Computed values

Q: What does r2SCAN + spin-orbit coupling give for C13H10N2O8 in P-1?
A: The valence-band spin splitting is 0.00 meV, the coefficient α of the SOC-induced valence-band spin splitting is 0.00 eV Å, the conduction-band spin splitting is 0.00 meV and the spin-splitting coefficient αCB is 0.00 eV Å.